| Formula | Symmetry | Theory | Result |
|---|---|---|---|
| InPS4 | I-4 | the study of doping limits (r2SCAN, against HSE06's band edges) | p-type doping limit above the valence-band top 0.42 eV |
| PbAs2O6 | P-31m | the study of doping limits (r2SCAN, against HSE06's band edges) | p-type doping limit above the valence-band top 0.54 eV; n-type doping limit below the conduction-band bottom 1.03 eV |